Calculated properties

When orthorhombic La-Pt-Be compound LaPt₂Be (Cmcm) is calculated with r2SCAN meta-GGA, the formation energy is -1.09 eV/atom. When cubic Ti-Ru compound Ti₅Ru₃ (Im-3m) is calculated with r2SCAN meta-GGA, the formation energy is -0.59 eV/atom. We ran r2SCAN meta-GGA on full-Heusler Rh₂MnTi (spin-unpolarized) and found that its formation energy is 0.00 eV/atom. We ran r2SCAN+rVV10 on rhombohedral RbHSe (R3m) and found that its formation energy is -0.83 eV/atom. We ran LAK on hexagonal sodium aluminum phosphide Na₅Al₂P (P-6m2) and found that its formation energy is -0.20 eV/atom. We ran r2SCAN meta-GGA on cubic calcium zirconium molybdenum hydride CaZrMoH₆ (F-43m) (spin-unpolarized) and found that its formation energy is -0.40 eV/atom. When CaNdAlO4 (I4mm) is calculated with r2SCAN meta-GGA, the formation energy is -3.48 eV/atom. We ran r2SCAN+rVV10 on Ba3GeBr2 (P-3m1) and found that its formation energy is -1.58 eV/atom. We ran r2SCAN meta-GGA on orthorhombic potassium platinum phosphide K₂PtP₂ (Cmcm) and found that its formation energy is -0.66 eV/atom. When tetragonal barium hafnium oxide Ba₃Hf₂O₇ (I4/mmm) is calculated with HSE06+D3, the formation energy is -2.97 eV/atom. We ran DFT (PBE) on CsCl-type MgRh (Pm-3m) and found that its formation energy is -0.44 eV/atom. When monoclinic manganese titanium bromide MnTiBr₅ (C2/m) is calculated with r2SCAN+U+rVV10, the formation energy is -1.35 eV/atom. When orthorhombic potassium palladium tantalum selenide KPdTaSe₃ (Cmcm) is calculated with optB86b-vdW, the formation energy is -0.77 eV/atom. We ran r2SCAN meta-GGA on tetragonal La-Hf-Zn compound LaHf₄Zn₈ (I4/mmm) and found that its formation energy is -0.19 eV/atom. We ran r2SCAN meta-GGA on 1T-NiLi₂O₂ and found that its formation energy is -1.65 eV/atom. We ran DFT (PBE) on orthorhombic scandium zinc germanide ScZnGe (Pnma) and found that its formation energy is -0.56 eV/atom. We ran r2SCANh on cubic lithium magnesium phosphide LiMgP (P-43m) and found that its formation energy is -0.90 eV/atom. We ran r2SCAN meta-GGA on GdRhSnH2 (P63/mmc) and found that its formation energy is -0.64 eV/atom. When cubic hafnium technetium antimonide HfTc₂Sb (Fm-3m) is calculated with r2SCAN meta-GGA, the formation energy is -0.36 eV/atom. We ran DFT (PBE) on rhombohedral cerium cobalt boride Ce₂Co₅B₂ (R-3m) and found that its formation energy is -0.44 eV/atom. When tetragonal Mn₂NaSbSe (I4mm) is calculated with r2SCAN meta-GGA, the formation energy is -0.64 eV/atom. When monoclinic ordered Hg₀.₇₅Zn₀.₂₅Br (C2/m) is calculated with r2SCAN+D4, the formation energy is -0.60 eV/atom. When orthorhombic strontium cobalt oxide SrCo₂O₃ (Cmc2₁) is calculated with r2SCAN+U, the formation energy is -1.82 eV/atom. When Li3(TeO3)(OH) (P21/m) is calculated with r2SCAN+rVV10, the formation energy is -1.76 eV/atom. When tetragonal Ga₃Sb₂As (I-4m2) is calculated with revPBE, the formation energy is -0.22 eV/atom. We ran DFT (PBEsol) on cubic Sn₂SiO₄ (Fd-3m) and found that its formation energy is -1.70 eV/atom. We ran r2SCAN meta-GGA on trigonal calcium nitride Ca₂N (P-3m1) and found that its formation energy is -0.89 eV/atom. When NbTe (P-6m2) is calculated with r2SCAN+rVV10, the formation energy is -0.24 eV/atom. When Nb2Hf2C3 (I4/mmm) is calculated with r2SCAN meta-GGA, the formation energy is -0.77 eV/atom. We ran r2SCAN+rVV10 on rhombohedral barium actinium telluride BaAcTe₂ (R-3m) and found that its formation energy is -1.94 eV/atom. We ran HSE06+D3 on trigonal Gd₂CBr₂ (P-3m1) and found that its formation energy is -1.42 eV/atom. We ran r2SCAN meta-GGA on tetragonal potassium copper oxide KCu₂O₃ (I4₁/amd) and found that its formation energy is -0.99 eV/atom.